Calculations on LiPr₂(CN₂)₂F₃ (space group C2/c) (at 300 K) with DFT-r2SCAN yield a cubic force at classical thermal amplitudes (% of harmonic) of 15 and a percentage of lattice thermal conductivity from wave-like tunnelling of 21.
With DFT-r2SCAN, we obtain for Ba₂Mg₃Pt₂ (space group C2/m) a stiffness coefficient c11 of 65.3 GPa, a stiffness coefficient c12 of 29.3 GPa, a stiffness coefficient c13 of 23.9 GPa, a stiffness coefficient c22 of 75.9 GPa, a stiffness coefficient c23 of 38.5 GPa and a stiffness coefficient c33 of 63.0 GPa.
Calculations on Pd₃Au₂Cd (space group C2/m) with DFT-r2SCAN yield a phonon-limited resistivity at 300 K along the most conductive direction (r2SCAN) of 2.85 micro-ohm cm.
Calculations on C₅H₉Cl₅MoNO₂ (space group P2₁) with r²SCAN+rVV10 yield a n(C 2p) per atom summed over filled states of 2.7, an occupied C 2p band center relative to the valence band maximum of -5.70 eV, a n(O 2p) per atom summed over filled states of 4.4, an occupied O 2p band center relative to the valence band maximum of -4.78 eV, a n(Cl 3p) per atom summed over filled states of 5.4 and an occupied Cl 3p band center relative to the valence band maximum of -2.78 eV.
Calculations on monoclinic molybdenum ditelluride (001) with a cubic sodium(110) overlayer with r²SCAN+rVV10 yield a work per unit area to separate the interface into two free surfaces of 0.872 J/m², a minimum interfacial distance of 3.04 Å and a Φ(film) − Φ(substrate) of -1.77 eV.
With DFT-HSE06, we obtain for Nb2WSi3C6 (space group P3m1) (-2% uniaxial strain along [1-100]) an electronic density of states near the Fermi level (within about 0.4 eV) of 0.202 states/eV per atom.
Calculations on electrons in La₆CrO₁₂ (space group R3̄) with r²SCAN+SOC (remark: The undoped crystal's own electrons and holes change the coefficient by 10 μV/K or more up to 10¹⁸ per cm³ at 600 K and up to 10²⁰ at 900 K, and the second set's often at heavier doping and lower temperature too. Those values, of which some even have their sign reversed, hang on the gap, and on giving electrons and holes the same relaxation time. r2SCAN usually makes a gap too narrow. HSE06 gives these bands a gap of 2.03 eV; The electrons are so heavy that they may hop rather than move in bands, which the calculation assumes) yield a Seebeck coefficient at 300 K and a carrier concentration of 1e+18 cm⁻³ of -774 μV K⁻¹, a Seebeck coefficient at 300 K and a carrier concentration of 1e+19 cm⁻³ of -575 μV K⁻¹, a Seebeck coefficient at 300 K and a carrier concentration of 1e+20 cm⁻³ of -377 μV K⁻¹ and a Seebeck coefficient at 300 K and a carrier concentration of 1e+21 cm⁻³ of -177 μV K⁻¹.
Calculations on Li₂Ta₂SeS₃ (space group P3m1) (+1.5% uniaxial strain along [1-100]) with DFT-r2SCAN yield a static relative permittivity of 14.4.
With r²SCAN+rVV10, we obtain for Cs₆Au₂ICl₃ (space group C2/m) a formation energy relative to the convex hull of 72 meV per atom, an energy of cohesion of 2.98 eV per atom, a density of 4.36 g cm⁻³ and a ΔHf (incl. SOC) of -1.482 eV per atom.
Calculations on La₈GeAs₃Te₄ (space group R3̄m) with r²SCAN+rVV10 yield a calculated SOC-corrected band gap of 0.00 eV.
Calculations on Mg₂Zn₃Ga₃ (space group Pmmm) with DFT-r2SCAN yield an imaginary part of the interband dielectric function at 0.5 eV of 83, an imaginary part of the interband dielectric function at 0.75 eV of 52, an imaginary part of the interband dielectric function at 1 eV of 36, an imaginary part of the interband dielectric function at 1.25 eV of 38, an imaginary part of the interband dielectric function at 1.5 eV of 43 and an imaginary part of the interband dielectric function at 2 eV of 26.
Calculations on Y₃Mg₂Ir₃Zn (space group Amm2) with DFT-r2SCAN yield a real part of the relative permittivity at 633 nm of -2.8 and an imaginary part of the relative permittivity at 633 nm of 24.